First-principles data

DFT-r2SCAN gives Mn2PaO6 (I4/mmm) an antiferromagnetic transition temperature of 500 K, a mean-field critical temperature of 768 K, a Curie–Weiss θ of 220 K, a magnon bandwidth of 175 meV, a highest magnon speed of 30 km/s and a smallest spin wave velocity of 5.6 km/s.

r2SCAN+U gives Ag2NiMnO4 (P2/m) an antiferromagnetic transition temperature of 79 K, a mean-field critical temperature of 139 K, a Curie–Weiss θ of -39 K, a magnon bandwidth of 46 meV and a highest magnon speed of 5.0 km/s.

DFT-r2SCAN predicts that Fe2MoSi (P4/mmm) has an antiferromagnetic transition temperature of 770 K, a mean-field critical temperature of 1110 K, a Curie–Weiss θ of -555 K, a magnon bandwidth of 438 meV and a highest magnon speed of 66 km/s.

DFT-r2SCAN predicts that Mg2Co2In (P4/mbm) has an antiferromagnetic transition temperature of 1010 K, a mean-field critical temperature of 1580 K, a Curie–Weiss θ of 118 K, a magnon bandwidth of 1070 meV, a highest magnon speed of 160 km/s and a smallest spin wave velocity of 130 km/s.

Measurements on MnSeO3 (orthorhombic, distorted perovskite type, Pnma) find a Curie-Weiss temperature of -80 K. Measurements on MnSeO3 (distorted perovskite, Pnma) find a Néel temperature of 53.5 K (neutron powder diffraction). r2SCAN+U predicts that MnSeO3 (P2_1/c) has an antiferromagnetic transition temperature of 15 K, a mean-field critical temperature of 30 K and a Curie–Weiss θ of -28 K.

DFT-r2SCAN predicts that Tl2Ba4Cu2HgO10 (I4/mmm) has an antiferromagnetic transition temperature of 181 K, a mean-field critical temperature of 375 K, a Curie–Weiss θ of -304 K, a magnon bandwidth of 534 meV and a highest magnon speed of 150 km/s.

r2SCAN+U predicts that BaCu2(PO4)2·H2O (P2_12_12_1) has an antiferromagnetic transition temperature of 7.7 K, a mean-field critical temperature of 22 K, a Curie–Weiss θ of -23 K, a magnon bandwidth of 13 meV and a highest magnon speed of 4.5 km/s.

r2SCAN+U gives Na2FeO4 (Cmcm) an antiferromagnetic transition temperature of 12 K, a mean-field critical temperature of 19 K, a Curie–Weiss θ of -4.5 K, a magnon bandwidth of 7.8 meV, a highest magnon speed of 2.1 km/s and a smallest spin wave velocity of 0.54 km/s.

r2SCAN+U gives BaLaCoNbO6 (P1) an antiferromagnetic transition temperature of 14 K, a mean-field critical temperature of 18 K, a Curie–Weiss θ of -21 K, a magnon bandwidth of 3.4 meV, a highest magnon speed of 2.5 km/s and a smallest spin wave velocity of 1.9 km/s.

DFT-r2SCAN predicts that SrCrN2 (P2_1/c) has an antiferromagnetic transition temperature of 380 K, a mean-field critical temperature of 1070 K, a Curie–Weiss θ of -40 K, a magnon bandwidth of 615 meV, a highest magnon speed of 94 km/s and a smallest spin wave velocity of 13 km/s.

DFT-r2SCAN predicts that Li2Hg(HF2)F4 (C2/m) has an antiferromagnetic transition temperature of 44 K, a mean-field critical temperature of 103 K, a Curie–Weiss θ of -103 K, a magnon bandwidth of 53 meV and a highest magnon speed of 41 km/s.

When La2Fe2S5 (Cmc21) is measured, the Néel temperature is 88 K (neutron diffraction). DFT-r2SCAN predicts that La2Fe2S5 (Cmc21) has an antiferromagnetic transition temperature of 210 K, a mean-field critical temperature of 686 K, a Curie–Weiss θ of 590 K, a magnon bandwidth of 186 meV, a highest magnon speed of 6.0 km/s and a smallest spin wave velocity of 3.5 km/s.

DFT-r2SCAN gives TlPd2F5 (Imma) an antiferromagnetic transition temperature of 43 K, a mean-field critical temperature of 96 K and a Curie–Weiss θ of -59 K.